Computed values

compound  symmetry  theory  remark  result
KSbSe2  P-1  HSEsol  -  volume of the unit cell (Z = 4) 486.9 Å³
BaGeTe2  C2/c  r²SCAN+rVV10  -  unit-cell volume (Z = 4) 608.5 Å³
CdHg2S2Se  R3m  BEEF-vdW  -  cell volume (hexagonal axes, Z = 3) 518.2 Å³
Sr3Ga  P4/mmm  DFT-HSE06  -  cell volume (Z = 1) 169.6 Å³; volume per atom 42.41 Å³
Nb4Cu8Al3Ga  I4/mmm  DFT-PBEsol  -  unit cell volume 437.0 Å³; number of atoms in the cell 32
hafnium titanate  P2/c  SevenNet-l3i5+D3(BJ) (machine-learned potential)  -  unit cell volume 153.1 Å³; number of atoms in the cell 12
Sn2Si2GeC3  Cm  PET-MAD-S 1.6 (machine-learned potential)  -  unit cell volume 251.4 Å³; number of formula units Z 2
KSeF5  I4mm  PBE0  -  cell volume V (Z = 2) 363.9 Å³
AgRa2ReS4O2  I4/mmm  DFT-r2SCAN  -  unit cell volume 445.2 Å³; number of atoms in the cell 20
Sb4GaAlAs6  P3m1  DFT-r2SCAN  doubtful: it relaxed to a cell whose proportions differ from the given one's by over 8%  unit cell volume 389.3 Å³; number of formula units Z 1
TaMoCo5Rh  P4/mmm  r²SCAN+rVV10  -  cell volume (Z = 1) 94.78 Å³
Tl2AuNbO4  P4/mmm  r²SCAN+rVV10  -  unit-cell volume (Z = 1) 128.5 Å³
MgHg3SeTe3  R3m  DFT-PBEsol  -  conventional cell volume (hexagonal axes) 780.7 Å³; number of formula units Z 3
In2Al2P3As  Pmm2  DFT-r2SCAN  -  unit-cell volume 188.9 Å³; number of formula units Z 1
Mn2TaO6  P4_2nm  r²SCAN+U  -  cell volume V 189.4 Å³; number of formula units Z 2
Mg2Ge3O8  C2/m  DFT-r2SCAN  -  cell volume 269.0 Å³; number of atoms in the cell 26
Ni2NbSi  Cm  DFT-r2SCAN  -  cell volume V 2022 Å³; number of atoms in the cell 160
C4F6  R-3m  DFT (LDA)  -  volume of the conventional unit cell (hexagonal axes) 361.8 Å³; number of atoms in the cell 30
AuCu3-type PuAl3  -  DFT-r2SCAN  -  cell volume (4 atoms) 76.45 Å³
GeSi7  Pm  GFN1-xTB (tight binding)  -  volume of the unit cell (8 atoms) 178.4 Å³; volume per atom 22.30 Å³
La5ThW2O13Cl5  P-1  r²SCAN+rVV10  -  conventional cell volume 811.2 Å³; number of atoms in the cell 52; volume per atom 15.60 Å³
MgCu2  I4/mmm  PET-OMat-S (machine-learned potential)  -  unit cell volume 84.72 Å³; number of formula units Z 2
CuOF  C2/m  rVV10  -  volume of the conventional unit cell (Z = 4) 148.8 Å³
Cu3TaSe3S  R3m  revPBE  -  cell volume V (hexagonal axes, 24 atoms) 577.9 Å³
Gd5Ge2Sb2  Cmce  PBE+U  -  unit-cell volume 981.0 Å³; number of atoms in the cell 36
NaCuO  Cmme  DFT-r2SCAN  -  cell volume (Z = 4) 161.5 Å³
ZrCoGe2  P4/nmm  SevenNet-0 (machine-learned potential)  -  unit cell volume (8 atoms) 128.2 Å³
Cr22ReO68(PO4)  Pm  r²SCAN+rVV10  -  cell volume V (96 atoms) 1310 Å³
hexagonal potassium antimonide  -  rSCAN  -  conventional cell volume (8 atoms) 346.8 Å³; volume per atom 43.35 Å³
Na2Cd2TeO6  C2/m  rev-vdW-DF2  -  conventional cell volume (22 atoms) 304.7 Å³
BaV2O6  C222  DFT-r2SCAN  -  unit-cell volume 851.6 Å³; number of formula units Z 6; volume per atom 15.77 Å³
K2MnFeCl6  I4/m  r²SCAN+U  -  conventional cell volume 491.2 Å³; number of formula units Z 2; volume per atom 24.56 Å³